Computed values

Within r²SCAN, co-substituted NiSb₂ (Cu on 2/8 Ni sites, Sn on 3/16 Sb sites) is found to have a volume change on formation from the elements of -10.9 %, an enthalpy of formation of -0.130 eV/atom and an energy above competing phases of 0.029 eV/atom.
Au₃In in which gallium replaces 2 of 6 indium atoms was studied in r²SCAN, where its volume change on formation from the elements equals -5.30 %, its enthalpy of formation equals -0.111 eV/atom and its energy above competing phases equals 0.021 eV/atom.
Au₅Sn in which zinc replaces 2 of 4 tin atoms was studied in r²SCAN, where its volume change on formation from the elements equals -2.23 %, its enthalpy of formation equals -0.0496 eV/atom and its energy above competing phases equals 0.033 eV/atom.
co-substituted Cu₄Al (Zn on 6/16 Cu sites, Ga on 2/4 Al sites) was studied in r²SCAN, where its volume change on formation from the elements equals -4.98 %, its enthalpy of formation equals -0.0987 eV/atom and its energy above competing phases equals 0.054 eV/atom.